MACE-MPA-0 (machine-learned potential) predicts that Y3SbS2 in Immm has a volume of the unit cell of 289.3 Å³ and a number of atoms in the cell of 12.
HSEsol predicts that IrPt in Pmma has a unit-cell volume of 57.40 Å³ and a number of formula units Z of 2.
DFT-PBEsol predicts that Li2CaPH in Cmcm has a volume of the unit cell (Z = 4) of 291.0 Å³.
DFT-PBEsol predicts that Y2SnSiO7 in Cm has a cell volume V of 313.1 Å³ and a number of formula units Z of 2.
TPSS gives Ru6Al4SiGe in C2/m a conventional cell volume of 316.9 Å³ and a number of formula units Z of 2.
DFT-PBEsol predicts that NiCu2Al in F-43m has a cell volume of 185.3 Å³ and a number of formula units Z of 4.
DFT-r2SCAN gives Pd2PbBi in Cmc2_1 a unit cell volume (Z = 8) of 677.1 Å³.
DFT-r2SCAN gives Nb5WC3N3 in P3m1 a unit-cell volume of 132.3 Å³ and a number of atoms in the cell of 12.
MACE-MPA-0 (machine-learned potential) predicts that Mo3Si4Ge2 in C2 has a conventional cell volume (18 atoms) of 253.3 Å³.
MACE-MPA-0 (machine-learned potential) predicts that LaInGaAl2 in Cmcm has a unit cell volume of 448.9 Å³ and a number of atoms in the cell of 20.
DFT-r2SCAN predicts that PbSnTeO6 in P-31c has a unit cell volume (18 atoms) of 266.0 Å³ and a volume per atom of 14.78 Å³.
vdW-DF-C09 gives zinc-blende ZnO a cell volume V of 94.36 Å³ and a number of atoms in the cell of 8.